DFT results

Within r2SCAN, La2P3Rh4Zn (space group No. 115) is found to have a formation energy of -1.1 eV per atom.
C2Ge2HfZr3 (space group No. 156) was studied in r2SCAN, where its mean interband ε2 from 800 to 2500 nm equals 21.
Within HSE06, Eu2FeO6V (space group No. 14) is found to have a calculated band gap of 0.0 eV.
MgSe2Zn (space group No. 156) was studied in r2SCAN with spin–orbit coupling, where its valence split off energy equals 0.38 eV, its valence spin splitting equals 0.00 meV, its conduction spin splitting equals 0.00 meV and its conduction spin splitting coefficient α equals 0.10 eV Å.
Within r2SCAN+rVV10 with HSE06 band edges, As on Se's site in rock-salt SrSe (space group Fm-3m) is found to have an emission width at 300 K (electron capture at charge 0) of 0.36 eV.
Within r2SCAN, Ga2GeSe (space group No. 122) is found to have a volume of 24 Å³ per atom.
Within HSE06 with spin–orbit coupling, Au2SSe (space group No. 8) is found to have a undoped conductivity over relaxation time (300 K) of 5.8e-05 ×10¹⁸ per Ω m s, a undoped conductivity over relaxation time (600 K) of 0.037 ×10¹⁸ per Ω m s and a undoped conductivity over relaxation time (900 K) of 0.42 ×10¹⁸ per Ω m s.
Within r2SCAN+rVV10, the 119Sn Mössbauer parameters of BaBe2Cl8Sn (space group No. 148) is found to have an isomer shift against CaSnO3 or SnO2 (Sn) of 4.41 mm/s, a quadrupole splitting (Sn) of 0.12 mm/s, a field gradient Vzz (Sn) of -1.43 ×10²¹ V/m² and a field gradient's asymmetry (Sn) of 0.00.
Within r2SCAN+rVV10, CrInTe4 (space group No. 12) is found to have a band centre from the Fermi level (filled shells, Te 5s) of -11.06 eV, an electrons per atom (filled shells, Te 5p) of 4.2 and a band centre from the Fermi level (filled shells, Te 5p) of -2.63 eV.
Ba4BiCe2NbO12 (space group No. 148) was studied in r2SCAN, where its density equals 6.65 g/cm³, its energy above competing phases equals 27 meV/atom and its cohesive energy equals 5.99 eV/atom.
BiLa2O5 (space group No. 14) was studied in HSE06 with spin–orbit coupling, where its undoped Seebeck coefficient (third, 300 K) equals 72 μV/K, its undoped Seebeck coefficient (third, 600 K) equals 94 μV/K and its undoped Seebeck coefficient (third, 900 K) equals 100 μV/K.
FeRh2In (space group Pm-3m) was studied in PBEsol, where its density equals 10.68 g/cm³, its mean distance to the nearest neighbour equals 2.600 Å and its lattice constant a equals 6.163 Å.